When Fe$_{2}$Pd$_{9}$Cu (P4/mmm, tetragonal) is calculated with r²SCAN, the field gradient Vzz (Fe) is -0.27 ×10²¹ V/m², the field gradient's asymmetry (Fe) is 0.00, the field gradient Vzz (Cu) is 0.48 ×10²¹ V/m², the field gradient's asymmetry (Cu) is 0.00, the quadrupole coupling size (Cu) is 2.55 MHz and the highest NQR line (Cu) is 1.27 MHz. We ran r²SCAN on Sr$_{2}$AuIn$_{3}$(010) (Cm, monoclinic) (7.3 Å thick film) and found that its mean distance to the nearest neighbour is 3.031 Å, its distance between the film's outermost nuclei is 5.426 Å and its shortest distance between two atoms is 2.805 Å. When Ag2ZnSnTe4 (I-4) (+0.75% biaxial strain in the (001) plane) is calculated with PET-OMat-S (machine-learned potential), the lowest optical phonon at the zone centre (negative if imaginary) is 30.11 cm⁻¹. We ran r²SCAN+U on SrTi$_{4}$O$_{8}$(001) (P-1, triclinic) (a half-occupied layer of Sr termination above 3 O) (remark: The ionisation energy lies outside the usual range, so it may be wrong) and found that its surface energy is 0.7 J/m². When SrHfBr6 (C2/m) is calculated with r²SCAN+rVV10 shifted to the HSE06 gap, the onset of direct absorption at 1 per μm is 4.34 eV, the calculated onset above band gap is 0.22 eV, the onset of direct absorption at 10 per μm is 4.55 eV, the direct absorption at 589 nm is 0.00 per μm and the efficiency of an ideal solar cell 0.5 μm thick by direct absorption is 0.0 %. We ran r²SCAN on ZrTa$_{2}$C$_{2}$ (Immm, orthorhombic) (remark: metallic, and in good metals electrons carry most of the heat) and found that its electronic thermal conductivity by Wiedemann Franz at 300 K is 42 W/(m K), its bulk over shear modulus is 1.53, its longitudinal sound speed is 6.00 km/s, its transverse sound speed is 3.55 km/s, its mean sound speed is 3.93 km/s, its Debye temperature is 486 K and its minimum lattice thermal conductivity is 1.3 W/(m K). We ran r²SCAN on Cs$_{2}$(HF)(HF$_{2}$)Cl (Fmm2, orthorhombic) and found that its mean electron effective mass is 0.49 electron masses. When InP(110) (F-43m)/Sb$_{2}$Se$_{3}$(100) (Pnma), lattice match 2 is calculated with r²SCAN+rVV10, the work of separation is 0.291 J/m², the shortest distance across is 2.27 Å and the interface dipole is 0.206 eV.